DFT results

r²SCAN gives tetragonal Al2 Fe2 Si3 (P4_2) a conventional cell volume of 198.7 Å³ and a number of atoms in the cell of 14.
PET-OMAD-S (machine-learned potential) gives YGaN2 (P3m1) a conventional cell volume (Z = 2) of 116.5 Å³.
HSE gives wurtzite InN (P6_3mc) a conventional cell volume (4 atoms) of 61.87 Å³.
GGA-PBE predicts that Nd2Os3Co2C4 (Pbam) has a conventional cell volume (Z = 2) of 332.9 Å³.
r²SCAN predicts that rhombohedral C4 Nb3 Zr1 (R-3m) has a conventional cell volume (hexagonal axes) of 279.8 Å³, a number of atoms in the cell of 24 and a volume per atom of 11.66 Å³.
PET-MAD-S 1.6 (machine-learned potential) predicts that monoclinic N2 Ra1 (C2/c) has a conventional cell volume (Z = 4) of 245.8 Å³.
vdW-DF-C09 predicts that Ti2O3 (Ia-3) has a conventional cell volume (80 atoms) of 842.4 Å³.
EAM (force field) gives orthorhombic Al2 Co3 Pt3 (Fmmm) (remark: doubtful: it relaxed to a cell whose proportions differ from the given one's by over 8%) a conventional cell volume of 433.1 Å³, a number of atoms in the cell of 32 and a volume per atom of 13.53 Å³.
r²SCAN gives K2CrReO6 (Fm-3m) a conventional cell volume (Z = 4) of 461.6 Å³.
r2SCAN+rVV10 predicts that trigonal Pt3 Rh4 S2 Se11 (P3) has a conventional cell volume of 788.0 Å³ and a number of formula units Z of 2.
r²SCAN predicts that tetragonal Na2 O4 Te1 (I-42m) has a conventional cell volume (Z = 2) of 265.1 Å³.
r2SCAN+rVV10 gives monoclinic Ge2 Pt1 S1 Se5 (Cm) a conventional cell volume (18 atoms) of 400.2 Å³ and a volume per atom of 22.23 Å³.
revPBE+D3 predicts that orthorhombic I1 Sb1 Se1 (Pnma) has a conventional cell volume (Z = 4) of 356.5 Å³.
HISS predicts that W2Mo (Cmcm) has a conventional cell volume of 187.1 Å³ and a number of atoms in the cell of 12.
SevenNet-l3i5 (machine-learned potential) gives tetragonal Ag1 In1 Se1 (P4/mmm) a conventional cell volume (3 atoms) of 90.52 Å³.
GGA-PBEsol predicts that rhombohedral As2 In5 N2 P1 (R3m) has a conventional cell volume (hexagonal axes) of 662.0 Å³ and a number of atoms in the cell of 30.
GGA-PBEsol predicts that cubic Ag3 V1 (Pm-3m) has a conventional cell volume (4 atoms) of 66.19 Å³.
HSE predicts that AgAl3Bi2Se2 (P-4m2) has a conventional cell volume of 226.9 Å³, a number of atoms in the cell of 8 and a volume per atom of 28.36 Å³.
GGA-PBEsol gives tetragonal Al4 As6 In4 N1 P1 (I-42m) a conventional cell volume (Z = 2) of 745.3 Å³.
GGA-PBEsol predicts that monoclinic Fe1 Pt2 Zr1 (C2/m) has a conventional cell volume of 120.9 Å³ and a number of formula units Z of 2.
GGA-PBEsol predicts that orthorhombic Au1 Pt1 Sn8 (C222) has a conventional cell volume (20 atoms) of 483.9 Å³ and a volume per atom of 24.19 Å³.
LDA gives orthorhombic Al1 Ga2 N3 (Imm2) a conventional cell volume of 130.0 Å³ and a number of formula units Z of 2.
revTPSS predicts that Ta2NbW5 (P-4m2) has a conventional cell volume of 131.0 Å³ and a number of formula units Z of 1.
r²SCAN predicts that La2IrCu (P21/m) has a conventional cell volume (8 atoms) of 195.7 Å³.